First-principles data

| Formula | Space group | System | Theory | Result |
|---|---|---|---|---|
| Cr3O4(OH)2 | C2/m | double counting: following, kelvin: 600 | PBEsol+DMFT at 600 K | magnetic-ion share of the DMFT DOS at the gap edge where that share is smaller (0 if gapless or if a wide band sets the gap) 0.0 %; mean long-time local moment on chromium in dynamical mean-field theory 2.6 Bohr magnetons |
| double perovskite BaLaMn2O6 | - | - | PBEsol+DMFT at 600 K | magnetic-ion share of the DMFT DOS at the gap edge where that share is smaller (0 if gapless or if a wide band sets the gap) 0.0 %; mean long-time local moment on manganese in dynamical mean-field theory 3.4 Bohr magnetons |
| RbK2FeO4 | Fmm2 | double counting: following, kelvin: 1200 | PBEsol+DMFT at 1200 K | magnetic-ion share of the DMFT DOS at the gap edge where that share is smaller (0 if gapless or if a wide band sets the gap) 39 % |
| Ni4Zn | I4/m | u: 6.7, double counting: fixed, kelvin: 600 | PBEsol+DMFT at 600 K with U = 6.7 eV and a fixed double counting | magnetic-ion share of the DMFT DOS at the gap edge where that share is smaller (0 if gapless or if a wide band sets the gap) 0.0 % |
| Sr2CrTcO6 | I4/m | double counting: following, kelvin: 600 | PBEsol+DMFT at 600 K | magnetic-ion share of the DMFT DOS at the gap edge where that share is smaller (0 if gapless or if a wide band sets the gap) 0.0 % |
| TlMnSe2 | P63/mmc | double counting: fixed, kelvin: 600 | PBEsol+DMFT at 600 K with a fixed double counting | magnetic-ion share of the DMFT DOS at the gap edge where that share is smaller (0 if gapless or if a wide band sets the gap) 0.0 % |
| Co3Ni | Pm-3m | double counting: fixed, kelvin: 600 | PBEsol+DMFT at 600 K with a fixed double counting | magnetic-ion share of the DMFT DOS at the gap edge where that share is smaller (0 if gapless or if a wide band sets the gap) 0.0 %; mean long-time local moment on cobalt in dynamical mean-field theory 0.9 Bohr magnetons |
| CoSn(BO3)2 | R-3 | double counting: following, kelvin: 600 | PBEsol+DMFT at 600 K | magnetic-ion share of the DMFT DOS at the gap edge where that share is smaller (0 if gapless or if a wide band sets the gap) 5 %; mean long-time local moment on cobalt in dynamical mean-field theory 2.9 Bohr magnetons |
| K3RhO3 | P-1 | double counting: following, kelvin: 1200 | PBEsol+DMFT at 1200 K | magnetic-ion share of the DMFT DOS at the gap edge where that share is smaller (0 if gapless or if a wide band sets the gap) 58 % |
| manganese metagermanate | R3c | double counting: following, kelvin: 600 | PBEsol+DMFT at 600 K | magnetic-ion share of the DMFT DOS at the gap edge where that share is smaller (0 if gapless or if a wide band sets the gap) 0.0 %; mean long-time local moment on manganese in dynamical mean-field theory 4.9 Bohr magnetons |
| paramontroseite vanadium dioxide | - | double counting: following, kelvin: 300 | PBEsol+DMFT at 300 K | magnetic-ion share of the DMFT DOS at the gap edge where that share is smaller (0 if gapless or if a wide band sets the gap) 0.0 % |
| L10 FeNi | - | double counting: fixed, kelvin: 1200 | PBEsol+DMFT at 1200 K with a fixed double counting | magnetic-ion share of the DMFT DOS at the gap edge where that share is smaller (0 if gapless or if a wide band sets the gap) 0.0 % |
| MnInBi2 | I-42d | double counting: fixed, kelvin: 600 | PBEsol+DMFT at 600 K with a fixed double counting | magnetic-ion share of the DMFT DOS at the gap edge where that share is smaller (0 if gapless or if a wide band sets the gap) 0.0 % |
| RbRu2O5(OH) | Cm | double counting: following, kelvin: 600 | PBEsol+DMFT at 600 K | magnetic-ion share of the DMFT DOS at the gap edge where that share is smaller (0 if gapless or if a wide band sets the gap) 0.0 % |
| KCoO2 | I-42d | double counting: following, kelvin: 600 | PBEsol+DMFT at 600 K | magnetic-ion share of the DMFT DOS at the gap edge where that share is smaller (0 if gapless or if a wide band sets the gap) 78 % |
| Ti2Mn2AlC3 | P63/mmc | double counting: fixed, kelvin: 600 | PBEsol+DMFT at 600 K with a fixed double counting | magnetic-ion share of the DMFT DOS at the gap edge where that share is smaller (0 if gapless or if a wide band sets the gap) 0.0 % |
| Li2MnO2 | P-3m1 | double counting: following, kelvin: 600 | PBEsol+DMFT at 600 K | magnetic-ion share of the DMFT DOS at the gap edge where that share is smaller (0 if gapless or if a wide band sets the gap) 47 % |
| YCoNi2 | R-3m | double counting: fixed, kelvin: 600 | PBEsol+DMFT at 600 K with a fixed double counting | magnetic-ion share of the DMFT DOS at the gap edge where that share is smaller (0 if gapless or if a wide band sets the gap) 0.0 % |
| Sr2MgMn2Bi2O2 | I4/mmm | u: 5.7, double counting: following, kelvin: 600 | PBEsol+DMFT at 600 K with U = 5.7 eV | magnetic-ion share of the DMFT DOS at the gap edge where that share is smaller (0 if gapless or if a wide band sets the gap) 19 % |
| HfCo3Be2 | P6/mmm | - | PBEsol+DMFT at 600 K with a fixed double counting | magnetic-ion share of the DMFT DOS at the gap edge where that share is smaller (0 if gapless or if a wide band sets the gap) 0.0 % |
| Co2Ni3Be | P4/mmm | double counting: fixed, kelvin: 600 | PBEsol+DMFT at 600 K with a fixed double counting | magnetic-ion share of the DMFT DOS at the gap edge where that share is smaller (0 if gapless or if a wide band sets the gap) 0.0 % |
| D022-Mn3Ga | I4/mmm | double counting: fixed, kelvin: 600 | PBEsol+DMFT at 600 K with a fixed double counting | magnetic-ion share of the DMFT DOS at the gap edge where that share is smaller (0 if gapless or if a wide band sets the gap) 0.0 % |
| AgHF3 | Pnma | double counting: following, kelvin: 600 | PBEsol+DMFT at 600 K | magnetic-ion share of the DMFT DOS at the gap edge where that share is smaller (0 if gapless or if a wide band sets the gap) 66 % |
| AlCrCl6 | R3 | double counting: following, kelvin: 600 | PBEsol+DMFT at 600 K | magnetic-ion share of the DMFT DOS at the gap edge where that share is smaller (0 if gapless or if a wide band sets the gap) 67 %; mean long-time local moment on chromium in dynamical mean-field theory 3.1 Bohr magnetons |